Calculations on Cd(OH)Cl (P6<sub>3</sub>mc) with r2SCAN+rVV10, harmonic, at constant volume yield a constant-volume heat capacity at 298 K (r2SCAN, harmonic approximation) of 74.4 J/(mol K).
Calculations on Hf<sub>2</sub>Ti<sub>2</sub>CN<sub>3</sub> (Pmmm) with PBEsol+DMFT yield a Sommerfeld coefficient γ of 7.048 mJ/(mol K²).
With PBEsol+DMFT, we obtain for Zr<sub>4</sub>CoPd (P4/mmm) a Sommerfeld coefficient γ of 20.250 mJ/(mol K²).
With r2SCAN+DMFT at 600 K with a fixed double counting, we obtain for Sc<sub>4</sub>Co<sub>3</sub>NiIn<sub>2</sub> (Amm2) (double counting: fixed, bands: r2scan, kelvin: 600) a magnetic-ion PDOS normalized to the total DOS at the poorer DMFT gap edge (0 when the gap is absent or determined by a wide band) of 0.00 % and an electronic heat capacity coefficient by DMFT of 34 mJ/(mol K²).
With DFT-r2SCAN, we obtain for Pd3Ga2 (I4/mmm) a distance to the convex hull of 65 meV per atom, an E<sub>coh</sub> of 4.18 eV/atom, a DOS at the Fermi level of 0.31 per eV per atom, a band value of the electronic specific heat coefficient of 3.65 mJ/(mol K²) and a volumetric mass density of 10.47 g/cm3.
With PBEsol+DMFT, we obtain for HfZrTiTe6 (P3m1) a Sommerfeld coefficient γ of 6.156 mJ/(mol K²).
With PBEsol+DMFT, we obtain for CaRu<sub>2</sub>GeAs (I4mm) a Sommerfeld coefficient γ of 7.460 mJ/(mol K²).
With DFT-r2SCAN, we obtain for YAgHgCd (F-43m) a distance to the convex hull of 0.0 meV per atom, an E<sub>coh</sub> of 2.52 eV/atom, a DOS at the Fermi level of 0.38 per eV per atom, a band value of the electronic specific heat coefficient of 3.56 mJ/(mol K²), a volumetric mass density of 9.76 g/cm3 and a DFT+SOC formation energy of -0.415 eV/atom.
With DFT-r2SCAN, we obtain for Au<sub>5</sub>Sn with iron occupying 4 out of 20 gold sites (remark: it fails the test of stability) a volumetric change from elements to compound of -3.07 %, a Δ<sub>f</sub>H of 0.0364 eV/atom and a signed distance to the convex hull of competing phases (negative if stable) of 0.101 eV/atom.
Calculations on HfNi<sub>2</sub>As<sub>2</sub> (P-3m1) with PBEsol+DMFT yield a Sommerfeld coefficient γ of 7.465 mJ/(mol K²).
Calculations on Sc<sub>3</sub>RuAl<sub>3</sub>Sn<sub>2</sub> (P-62m) with PBEsol+DMFT yield a Sommerfeld coefficient γ of 7.839 mJ/(mol K²).
Calculations on Ti<sub>6</sub>CrRu<sub>5</sub> (Immm) with DFT-r2SCAN yield a distance to the convex hull of 22 meV per atom, an E<sub>coh</sub> of 5.94 eV/atom, a DOS at the Fermi level of 0.56 per eV per atom, a band value of the electronic specific heat coefficient of 15.8 mJ/(mol K²) and a volumetric mass density of 8.11 g/cm3.